Computed values

1. tetragonal Nb3Ru (P4/mmm): DFT (r2SCAN) unscreened intraband plasma energy 6.03 eV, smallest eigenvalue of the unscreened plasma frequency tensor 5.77 eV, lowest plasmon energy 10.79 eV, negative of the ratio of the real to the imaginary part of the permittivity at 633 nm 0.25, solar absorptance of an opaque sample 31 %, visible light transmittance of a 10 nm film 11 %
2. KLiHgTe2 (I-4m2): PET-OMAD-S (machine-learned potential) bulk modulus B_0 20 GPa
3. monoclinic Ag2As2O7 (C2/m): DFT (r2SCAN) As–O nearest-neighbor distance 1.67 Å, Ag–O nearest-neighbor distance 2.12 Å
4. orthorhombic FeNi3 (Pmmm): DFT (r2SCAN) (remark: metallic, and in good metals electrons carry most of the heat) B/G 2.17, longitudinal sound velocity 6.16 km s⁻¹, sound velocity v_T (shear mode) 3.29 km s⁻¹, v_m 3.67 km s⁻¹, Debye temperature (Θ_D) 494 K, minimal lattice thermal conductivity (k_min) 1.4 W/mK [experiment: FeNi3 (phase not stated): Debye temperature 400 K (calorimetric, approximate value, specific heat)]